Simulation summary

Crystal, Symmetry, Case, Theory, Remark, Result
CaNi2AgZn2, P-3m1, -, HSE03, -, softest optical mode frequency at q = 0 (negative if unstable) 85.77 cm-1
Rb2NaNpF6, P-1, -, r2SCAN, -, J_s 0.25 T
Cs4KLiGa2F12, R-3m, n-type conduction, r2SCAN + SOC, -, thermoelectric power (TEP) at 300 K with doping of 1e+18 per cubic centimetre -402 μV K⁻¹; thermoelectric power (TEP) at 300 K with doping of 1e+19 per cubic centimetre -212 μV K⁻¹; thermoelectric power (TEP) at 300 K with doping of 1e+20 per cubic centimetre -67 μV K⁻¹
AgMo2AsS3, Pm, (001) surface, r2SCAN+rVV10, may be polar, surface energy σ 0.7 J/m2
Hf3Nb3Si2, R-3, "m/n superlattice, m = 2, n = 2", MACE-MPA-0 (machine-learned potential), -, atomic volume 18 Å³/atom
Ba3Hf2S7, I4/mmm, electrons, r2SCAN + SOC, "The undoped crystal's own electrons and holes change the coefficient by 10 μV/K or more up to 10¹⁸ per cm³ at 900 K, and the second set's often at heavier doping and lower temperature too. Those values hang on the gap, and on giving electrons and holes the same relaxation time. r2SCAN usually makes a gap too narrow. HSE06 gives these bands a gap of 1.49 eV", thermoelectric power (TEP) at 600 K with doping of 1e+18 per cubic centimetre -505 μV K⁻¹; thermoelectric power (TEP) at 600 K with doping of 1e+19 per cubic centimetre -309 μV K⁻¹; thermoelectric power (TEP) at 600 K with doping of 1e+20 per cubic centimetre -130 μV K⁻¹
ordered IrAl0.5Ga0.5, Fm-3m, -, HSE06, -, atomic volume 14 Å³/atom
CdBeTe2, I-42d, "Co on Cd's site, in the growth that favours it most", r2SCAN+rVV10 with HSE06 band edges, -, formation energy E_f of the defect with charge 0 for a Fermi level at the top of the valence band 0.46 eV; formation energy E_f of the defect with charge -1 for a Fermi level at the top of the valence band 1.96 eV; formation energy E_f of the defect with charge -2 for a Fermi level at the top of the valence band 5.31 eV
CaAgZn, Imm2, -, r2SCAN, -, EFG V_zz (Ag) 4.18 ×10²¹ V/m²; Ag quadrupolar asymmetry parameter η_Q 0.01; EFG V_zz (Zn) 0.82 ×10²¹ V/m²; Zn quadrupolar asymmetry parameter η_Q 0.18; magnitude of C_Q(Zn) 2.41 MHz; position of the highest-frequency peak in the zinc NQR spectrum 0.719 MHz
Ti2ZnAl (110) surface, P4/mmm, film thickness 3.9 Å, PBEsol, -, theoretical bandgap energy 0.0 eV
ordered Ta3W0.5Mo0.5, I4/mmm, "W_Mo[0] defect, 32-atom supercell, referenced to the pure elements", PET-OMAD-S (machine-learned potential), -, E_form 0.2 eV
Nb2Pd9Au, P4/mmm, -, r2SCAN, -, heat of formation -0.4 eV atom⁻¹